Simulation summary

Q: What does an independent-particle absorption spectrum (r2SCAN, shifted to HSE06's gap) give for SiP6SeCl2 (P21/c) (gap: HSE06, wavelength: 589, thickness: 500)?
A: The theoretical absorption onset relative to the band gap is 0.00 eV, the RI at 589 nm is 2.74 and the double refraction for 589 nm light is 0.383.